Calculated properties

monoclinic SrHg3Bi (Cm, #8); r2SCAN with spin-orbit coupling; Fermi-surface-averaged spin splitting in r²SCAN 167 meV